Q: What does r2SCAN+rVV10 give for Sr2PbCdCl8 (space group P2/m)?
A: The per-atom electron population of the occupied Pb(6s) states is 2.0, the normalized first moment of the occupied Pb 6s projected density of states about the VBM is -5.70 eV, the per-atom electron population of the occupied Pb(6p) states is 1.2, the per-atom electron population of the occupied Cd(4d) states is 10, the normalized first moment of the occupied Cd 4d projected density of states about the VBM is -6.83 eV and the per-atom electron population of the occupied Cl(3p) states is 5.7.

Task: estimate the vdW-DF3-opt2 result for orthorhombic InS.
Answer: crystallographic density Dx 5.18 g cm⁻³ and ΔE vs. competing phases -20 meV/atom
Measurements on it find a density of 5.18 g/cm³.

Q: What does DFT-r2SCAN give for the (110) surface of V4MnFe3 (space group P4/mmm)?
A: The surface energy per unit area is 2.56 J m-2.

Q: What does r2SCAN+rVV10 shifted to the HSE06 gap give for ordered Ba0.75Ca0.25Se (space group Cmmm)?
A: The n(0) is 2.21, the optical permittivity ε_opt is 4.91, the refractive index n (λ = 589 nm) is 2.35, the long-wavelength birefringence is 0.003, the Δn at 589 nm is 0.006 and the Vd is 11.

Task: estimate the r2SCAN+rVV10 with HSE06 band edges result for a film of Li3Sb(110) [Fm-3m] on PbBr2(101) [Pnma], coincidence cell 2.
Answer: valence band offset ΔEv (positive if lower in PbBr2) 3.31 eV and conduction band offset ΔEc (positive if lower in PbBr2) 0.830 eV

Task: estimate the r2SCAN with HSE06 band edges result for a Be dopant on a B site in KCa4(BO3)3 (space group Ama2) (site 4b at 0.25 0.33 0.82).
Answer: ZPL of the conduction-band-to-defect transition (initial charge state 0) 5.54 eV, lattice reorganization energy λ (e⁻ capture, initial q = 0) 1.92 eV, average phonon energy ⟨ħω⟩ for electron trapping at a defect of charge 0 57 meV, S (Huang–Rhys, lower bound) for e⁻ capture at q = 0 33.6, classical electron capture barrier ΔEb (initial charge 0) 1.70 eV and luminescence band maximum for radiative capture of an electron by the defect with charge 0 3.62 eV

Task: estimate the DFT-r2SCAN result for the 193Ir Mössbauer spectrum of CaIrBO5 (space group P-1).
Answer: average isomer shift relative to Ir metal -0.28 mm/s

Q: What does r2SCAN+rVV10 give for Ge(111) [Fd-3m] with a HfO2(111) [Fm-3m] overlayer?
A: The interfacial work of separation is 0.842 J m-2, the smallest cross-interface atomic separation is 1.93 Å and the interface dipole potential step ΔV is -0.504 eV.

Task: estimate the DFT-r2SCAN result for K2PdH2F8 (space group P21/c).
Answer: energy offset between the first and second valence bands 0.00 eV

Q: What does DFT-r2SCAN give for SrIrCu (space group Imma)?
A: The total magnetic moment per atom is 0.11 μB/atom.

Q: What does DFT-r2SCAN give for Tl2PbZrSe4(20-1) surface (space group C2/c)?
A: The surface energy per unit area is 0.25 J m-2.

Q: What does DFT-r2SCAN give for ordered NiPdSn0.5Si0.5 (space group P4mm)?
A: The bare Drude plasma energy is 3.35 eV, the minimum unscreened plasma energy over polarizations is 3.26 eV, the lowest volume plasmon energy Ep is 16.74 eV, the plasmonic FOM (−Re ε/Im ε) at 633 nm is 0.12, the solar absorptance αs (opaque) is 43 % and the fraction of daylight transmitted by a 10-nm-thick film is 25 %.